DFT results

r2SCAN predicts that LiBaCuS2 [I-4m2] has a cell volume per atom of 19.5 Å3/atom.

PBE gives tetragonal B2AsSb [P-4m2, #115] ((001) in-plane biaxial strain of +2.4%) an energy relative to the unstrained structure of 13.21 meV atom⁻¹ and a mean in-plane stress (negative in compression) of 5.226 GPa.

optB88-vdW gives tetragonal Li4TiS4 [I-42m, #121] an average electron effective mass of 1.08 m₀.

r2SCAN gives A15 Nb3In an electronic density of states near the Fermi level (within about 0.4 eV) of 1.265 states/eV per atom.

r2SCAN+rVV10 predicts that trigonal Ga3N2As [P3m1, #156] has an electronic density of states near the Fermi level (within about 0.2 eV) of 0.114 states/eV per atom, a direction-averaged Drude plasma frequency of 2.684 eV, a Drude ħω_p (ab-plane component) of 3.020 eV, a ħω_p,c of 1.838 eV, a direction-averaged ρλ of 48.86 10⁻¹⁶ Ω m² and a resistivity–mean free path product in the basal plane of 39.61 10⁻¹⁶ Ω m².

r2SCAN, of the electrons alone, at long wavelengths gives CaSnTe2 [R-3m] a birefringence δ of 0.287 and a refractive index n of 3.300.

r2SCAN+rVV10 gives Sn2C8(P2O7) [P1] a total magnetic moment per atom of 0.00 μB per atom.

PBEsol gives orthorhombic Zr3CON [Imm2, #44] a room-temperature resistivity of 15.9 micro-ohm cm.

r2SCAN+U predicts that orthorhombic FeOCl [Pca2_1, #29] has a volumetric mass density of 2.78 g/cc. In experiments on FeOCl (Pmmn), the density is 3.606 g/cm³ (single crystal, X-ray density).

r2SCAN+rVV10 predicts that Ca4YO4N [I4/mmm] has a cell volume per atom of 13.9 Å3/atom.

r2SCAN predicts that monoclinic AgHgSCl [P2_1/m, #11] has a total magnetic moment per atom of 0.00 μB per atom.

r2SCAN+rVV10 predicts that Ca2Al2Se5 [P21] has a cell volume per atom of 27.2 Å3/atom.

PBE gives rhombohedral Lu2O3 [R-3c, #167] a computed minimum direct energy gap of 4.05 eV. When Lu2O3 (Ia-3) is measured, the band gap is 5.5 eV.

EAM (force field) predicts that CsCl-type MgAu (-2.4% strain applied along the [001] axis) has a frequency of the lowest Γ-point optical mode (negative values denote imaginary frequencies) of 246.0 1/cm.

perturbation theory (r2SCAN) predicts that trigonal La2AsH3 [P-3m1, #164] (temperature: 300, bands: hse06, carriers: holes, doping: 19) has an optical dielectric constant (AMSET input) of 9.6.

GLLB-SC predicts that tetragonal ordered Sn0.5Si0.5Se2 [I-4, #82] (remark: doubtful) has a hole conductivity effective mass (directional harmonic mean) of 0.753 m₀.

r2SCAN+rVV10 gives double perovskite Cs2AgAsCl6 [Fm-3m] a formation energy per atom of -1.50 eV per atom.

r2SCAN+rVV10 gives trigonal Hg3CrS2F6 [P-3m1, #164] a formation energy per atom of -1.70 eV per atom.

PBE gives α-V2O5 [Pmmn, #59] (+1% (100) biaxial strain, out-of-plane dimension fixed) a hole conductivity effective mass (directional harmonic mean) of 3.579 m₀, an energy relative to the unstrained structure of 1.074 meV atom⁻¹ and a mean in-plane stress (negative in compression) of 1.208 GPa.

PBEsol predicts that tetragonal RhNiTi2 [P4/mmm, #123] has a volumetric mass density of 7.777 g/cc, a nearest-neighbor distance averaged over all atoms of 2.595 angstrom, a length of lattice vector a of 2.950 angstrom, a c-axis length of 6.314 angstrom and a ⟨dNN⟩ (Ti site, 14-fold coordination) of 2.789 angstrom.

r2SCAN gives CaTiGeO5 [P21/c] a cell volume per atom of 12.1 Å3/atom.

r2SCAN+rVV10 gives triclinic RbCO2N6 [P-1, #2] a formation energy per atom of -0.06 eV per atom.

r2SCAN gives tetragonal CrZnAl2 [I4/mmm, #139] a volumetric mass density of 4.87 g/cc, an energy relative to competing phases of 64 meV atom⁻¹, a cohesive energy of 3.13 eV per atom and a density of states at the Fermi level of 0.38 per eV per atom.

r2SCAN gives rock-salt CsF [Fm-3m] a hole conductivity effective mass (directional harmonic mean) of 1.966 m₀.